Q: What does hybrid DFT (HSE06) give for kesterite Ag₂ZnSiS₄?
A: The Δn at 248 nm (HSE06 bands) is 0.118 and the HSE06 refractive index at 248 nm is 3.02.